{"compound": "Hf2VS4Se2", "space_group": "C2/m", "method": "r2SCAN+D3(BJ)", "cell volume V (18 atoms) [Å³]": 391.8, "volume per atom [Å³]": 21.77}